Simulation summary

orthorhombic Hf1 O6 Zr2 [Immm, #71] by PBEsol -> largest Zr–ligand distance in the first coordination shell 2.196 Å